Crystal; Method; Remark; E_bind [meV/Å²]; Interlayer distance d [angstrom]; Interface dipole energy [eV]
GeSe/SnS₂ vdW heterojunction; r²SCAN+rVV10; unreliable, as it has next to no gap; 16.98; 3.273; -0.406
MgPSe₃/WSe₂ vdW heterojunction; r²SCAN+rVV10; -; 14.50; 3.575; -0.046
SnO/ZrNCl vdW heterojunction; r²SCAN+rVV10; -; 10.1; 3.84; 0.0550
MgPSe3 on BiOBr; r²SCAN+rVV10; -; 11.13; 3.518; 0.031
BiTeBr on HfSe2; r²SCAN+rVV10; -; 11.1; 3.42; -0.0245
phosphorene/GaSe vdW heterojunction; r²SCAN+rVV10; -; 15.7; 3.54; 0.105
PtSSe/WSeS vdW heterojunction; r²SCAN+rVV10; -; 16.05; 3.445; -0.016
SiH/ZrS₃ vdW heterojunction; r²SCAN+rVV10; -; 9.90; 2.619; 0.018